Computed values

Within rigid-ion Morse (force field), monoclinic ZrO₂ (+2% [001] uniaxial strain, lateral dimensions fixed) is found to have a strain energy Es of 3.494 meV/atom and a tension-positive uniaxial stress of 4.788 GPa.

A 2D form of AlOF in Pmmn (layer count 3) was studied in PBE+D3(BJ), where its cleavage energy Ecl equals 0.29 J/m².

Within HSE06, B₃N₂As in I4̄m2 is found to have a calculated electronic band gap of 1.62 eV.

TaIrO₄ in P2₁2₁2 was studied in r2SCAN, where its magnetization M equals 0.00 μ_B/atom.

CrMnO₃ in P1̄ was studied in r²SCAN+U, where its ρ equals 5.14 g/cm³.

RbPt4Tl in Cm was studied in LDA, where its ρ equals 14.17 g/cm³ and its density of states at the Fermi energy equals 0.44 per eV per atom.

tetragonal LaC2 in I4/mmm was studied in phonons alone in r²SCAN, at 300 K, where its electron λ_mfp (300 K, r2SCAN) equals 8.4 nm.

BaCaCl4 in C2/c (compare: mixture) was studied in RPBE against the same mixture, where its RPBE energy relative to the mixture of competing phases equals -29 meV/atom.